Calculated properties

* ThGeTe in #139: r2SCAN ρ_calc 8.72 g/cm3, energy above the convex hull of competing phases -90 meV atom⁻¹, atomisation energy per atom 5.16 eV per atom, electronic DOS g(E_F) 0.18 per eV per atom; vs experiment: ThGeTe (tetragonal): density = 8.97 g/cm³ (powder, X-ray density)
* AlVO2F4 in #7: r2SCAN+rVV10 ρ_calc 3.50 g/cm3, energy above the convex hull of competing phases 23 meV atom⁻¹, atomisation energy per atom 5.51 eV per atom